Calculated properties

Compound; Space group; System; Method; Remark; Result
P1 Pd8 Sc2; #71; -; r2SCAN meta-GGA; -; "field gradient Vzz (Sc) -1.19 ×10²¹ V/m²; field gradient's asymmetry (Sc) 0.19; quadrupole coupling size (Sc) 6.35 MHz; highest NQR line (Sc) 1.36 MHz; field gradient Vzz (P) 4.54 ×10²¹ V/m²; field gradient's asymmetry (P) 0.73"
Ir1 Ru1 Sn2 Sr1; #129; -; r2SCAN meta-GGA; -; theoretical band gap with spin-orbit coupling 0.00 eV
As2 O6 Tl1; #162; conduction electrons; HSE06 + spin-orbit coupling; -; "Seebeck coefficient at 900 K (doping 1e+18 per cm³) -485 μV/K; Seebeck coefficient at 900 K (doping 1e+19 per cm³) -291 μV/K; Seebeck coefficient at 900 K (doping 1e+20 per cm³) -121 μV/K"
N3 Nb1 Ti1 Zr1; #156; -; DFT (PBEsol); without LO-TO splitting; highest zone-center phonon frequency 569 cm⁻¹
C₁₆H₁₄N₂O₄; #2; -; r2SCAN+rVV10; -; "elastic constant (C45) -10.2 GPa; elastic constant (C46) 20.2 GPa; elastic constant (C56) -17.8 GPa"
Ag1 F3 Ni1; #63; -; r2SCAN+U; -; net magnetic moment 0.00 μB per atom
Ba2 Ga1 P1 Pt6; #166; -; r2SCAN meta-GGA; -; "electrons per atom (filled shells, Ba 5p) 6.0; band centre from the Fermi level (filled shells, Ba 5p) -13.38 eV; electrons per atom (filled shells, Pt 5d) 9.1; band centre from the Fermi level (filled shells, Pt 5d) -3.06 eV; electrons per atom (filled shells, Ga 4s) 1.2; band centre from the Fermi level (filled shells, Ga 4s) -7.42 eV"
Pd1 Sc1 Sn4; #140; -; r2SCAN meta-GGA; -; "field gradient Vzz (Sc) -2.26 ×10²¹ V/m²; field gradient's asymmetry (Sc) 0.00; quadrupole coupling size (Sc) 12.0 MHz; highest NQR line (Sc) 2.58 MHz; field gradient Vzz (Pd) -1.36 ×10²¹ V/m²; field gradient's asymmetry (Pd) 0.00"